{"compound": "Cs2AuSbCl6", "space_group": "Fm-3m", "method": "r2SCAN+rVV10", "magnetic moment [μB/formula unit]": 0.00}
{"compound": "LiRhIn", "space_group": "Pmmm", "method": "DFT (r2SCAN)", "net moment per formula unit [μB]": 0.00}
{"compound": "CoAu5InSn", "space_group": "Pm", "method": "HISS", "remark": "another spin order may be lower", "magnetic moment [μB/formula unit]": 1.98}
{"compound": "MnHgTe2", "space_group": "R-3m", "method": "DFT (r2SCAN)", "remark": "another spin order may be lower", "total spin moment [μB/formula unit]": 3.24}